Pb$_2$BeMgP$_4$ [I-4, no. 82] | HSE06 | unit cell volume (Z = 2) 371.6 Å³ | volume per atom 23.23 Å³
BaCuSO [Pmmm] | PBEsol | conventional cell volume 78.77 Å³ | number of atoms in the cell 4
CoFeTaSc [P4mm, no. 99] | PBE | unit cell volume 59.64 Å³ | number of atoms in the cell 4 | volume per atom 14.91 Å³
Hf5Ti2CuAl [Cmmm] | r2SCAN | unit cell volume 690.5 Å³ | number of atoms in the cell 36
NiCo$_2$Si$_6$ [I4/mmm, no. 139] | PET-MAD-S 1.6 (machine-learned potential) | unit cell volume (18 atoms) 226.5 Å³ | volume per atom 12.58 Å³
Cd$_3$Mg$_2$Te$_5$ [R3m, no. 160] | r2SCAN | volume of the conventional unit cell (hexagonal axes) 1041 Å³ | number of formula units Z 3 | volume per atom 34.70 Å³
KMgBiI6 [P312] | ωB97X | cell volume 394.2 Å³ | number of formula units Z 1
LiGaO$_2$ (lithium gallium oxide) [I-42d, no. 122] | HSE06 | unit cell volume 172.6 Å³ | number of atoms in the cell 16
Al$_7$InAs$_7$P [Cm, no. 8] | GFN1-xTB (tight binding) | unit cell volume (32 atoms) 706.9 Å³
GaAuTe$_2$ [P-3m1, no. 164] | r2SCAN | unit cell volume (4 atoms) 99.58 Å³
Gd$_3$O$_4$Br [Cmcm, no. 63] | r2SCAN | unit cell volume (Z = 4) 579.2 Å³ | volume per atom 18.10 Å³
Ge$_2$MoO$_6$ [C2/c, no. 15] | r2SCAN+U+rVV10 | conventional cell volume (Z = 4) 467.6 Å³